First-principles data

Calculations on 2H-SnS2 (P-3m1) with r²SCAN+rVV10 yield a volume of the conventional unit cell of 69.17 Å³ and a number of formula units Z of 1.
Calculations on Nb$_2$Mo$_5$ (C2/m, No. 12) with DFT-r2SCAN yield a unit cell volume (Z = 2) of 227.4 Å³.
Calculations on Zr3CuAu5Al3 (Imm2) with DFT-r2SCAN yield a unit cell volume of 419.3 Å³ and a number of atoms in the cell of 24.
With SevenNet-0 (machine-learned potential), we obtain for Mg$_2$PbSn$_2$S$_5$ (I4/mmm, No. 139) a unit cell volume (Z = 2) of 458.9 Å³ and a volume per atom of 22.94 Å³.
Calculations on BaPtPuO$_6$ (P$\bar{3}$1c, No. 163) with DFT-r2SCAN yield a unit-cell volume (18 atoms) of 293.6 Å³.
With DFT-PBEsol, we obtain for CaRu$_2$P$_2$ (I4/mmm, No. 139) a unit cell volume (Z = 2) of 156.9 Å³.
With MACE-MPA-0 (machine-learned potential), we obtain for Sc2CrC2 (C2/m) a unit-cell volume (Z = 4) of 269.3 Å³.
Calculations on CaCu$_2$O$_4$ (I4$_1$/a, No. 88) with r²SCAN+U+rVV10 yield a cell volume (Z = 4) of 302.1 Å³ and a volume per atom of 10.79 Å³.
Calculations on CsInAs (C2/m, No. 12) with DFT-PBEsol yield a unit cell volume of 415.9 Å³ and a number of atoms in the cell of 12.
With DFT-r2SCAN, we obtain for Ti$_8$C$_3$N$_4$ (C2/m, No. 12) a unit-cell volume of 310.8 Å³ and a number of atoms in the cell of 30.
With r²SCAN+rVV10, we obtain for C$_8$H$_{18}$N$_2$NiP$_2$S$_2$ (P2$_1$/c, No. 14) a cell volume (66 atoms) of 689.0 Å³.
Calculations on Mg$_2$TiSnO$_6$ (R3, No. 146) with SevenNet-0 (machine-learned potential) yield a unit-cell volume (hexagonal axes) of 334.1 Å³ and a number of atoms in the cell of 30.
Calculations on Sc$_3$Ni$_2$Zn (P4/mmm, No. 123) with DFT-r2SCAN yield a unit cell volume (Z = 1) of 99.16 Å³.
Calculations on AgSb$_3$ (R$\bar{3}$m, No. 166) with r²SCAN+rVV10 yield a unit cell volume (hexagonal axes, Z = 3) of 310.6 Å³ and a volume per atom of 25.88 Å³.
Calculations on CdZnTe$_2$ (P3m1, No. 156) with bond-order (force field) yield a unit cell volume of 122.8 Å³ and a number of formula units Z of 1.
Calculations on Sr2ZnReO6 (I4/m) with DFT-r2SCAN yield a conventional cell volume of 247.6 Å³ and a number of atoms in the cell of 20.
Calculations on zinc-blende Si$_{0.5}$Ge$_{0.5}$ with DFT-PBEsol yield a conventional cell volume (8 atoms) of 170.0 Å³ and a volume per atom of 21.24 Å³.
With DFT-PBEsol, we obtain for ordered In$_{0.75}$Ga$_{0.25}$P$_{0.5}$Sb$_{0.5}$ (Cm, No. 8) a unit cell volume of 451.4 Å³, a number of atoms in the cell of 16 and a volume per atom of 28.22 Å³.
With DFT-r2SCAN, we obtain for BaMn$_2$Cu$_3$GeAs$_2$ (P4mm, No. 99) a unit cell volume (Z = 1) of 163.3 Å³.
With DFT-r2SCAN, we obtain for NiHfS$_2$ (P3m1, No. 156) a unit cell volume of 66.88 Å³, a number of atoms in the cell of 4 and a volume per atom of 16.72 Å³.
Calculations on InBAl$_2$N$_4$ (P$\bar{4}$2m, No. 111) with SevenNet-0 (machine-learned potential) yield a unit cell volume (Z = 1) of 84.14 Å³.
Calculations on 1T-SnSe2 (P-3m1) with DFT (LDA) yield a cell volume V of 73.20 Å³ and a number of formula units Z of 1.
Calculations on tin selenide (P$\bar{3}$m1, No. 164) with vdW-DF-cx yield a unit-cell volume of 115.2 Å³ and a number of formula units Z of 2.
Calculations on Ga$_3$Al$_2$P$_5$ (R3m, No. 160) with MACE-MPA-0+D3(BJ) (machine-learned potential) yield a volume of the conventional unit cell (hexagonal axes) of 606.1 Å³ and a number of formula units Z of 3.
Calculations on TiTa$_2$O$_7$ (P6$_3$/mmc, No. 194) with r²SCAN+rVV10 yield a cell volume V of 263.2 Å³ and a number of formula units Z of 2.
Calculations on Sn$_2$Bi$_2$Te$_2$S$_3$ (Cm, No. 8) with r²SCAN+SOC yield a volume of the conventional unit cell of 561.5 Å³, a number of atoms in the cell of 18 and a volume per atom of 31.20 Å³.
With DFT-r2SCAN, we obtain for Ca4H6BrCl (C2/m) a cell volume of 349.4 Å³ and a number of atoms in the cell of 24.
With DFT-PBEsol, we obtain for In3B2P5 (P4/mmm) a cell volume (Z = 1) of 166.3 Å³.
Calculations on CaInPuBr$_6$ (P$\bar{3}$1c, No. 163) with r²SCAN+rVV10 yield a unit cell volume of 650.9 Å³ and a number of formula units Z of 2.
With SevenNet-l3i5 (machine-learned potential), we obtain for ordered Sn$_{0.25}$Si$_{0.25}$Ge$_{0.5}$ (R3m, No. 160) a unit cell volume (hexagonal axes) of 303.2 Å³ and a number of atoms in the cell of 12.
Calculations on Fr$_2$RbBiH$_5$F (I4mm, No. 107) with DFT-PBEsol yield a unit cell volume (Z = 2) of 465.5 Å³.
Calculations on BeGeP$_2$ (I$\bar{4}$2d, No. 122) with r²SCANh yield a cell volume V (Z = 4) of 278.4 Å³ and a volume per atom of 17.40 Å³.